First-principles data

We ran r²SCAN on Y2TaNbSi2 (space group P-4m2) and found that its formation energy is -0.70 eV/atom.

When AlTa4Se8 (space group F-43m) is calculated with r2SCAN+rVV10, the formation energy is -0.93 eV/atom.

We ran r2SCAN+rVV10 on Al2Te2IBr (space group Cm) and found that its formation energy is -0.74 eV/atom.

We ran r²SCAN on Sr2Ag2In (space group C2/c) and found that its formation energy is -0.40 eV/atom.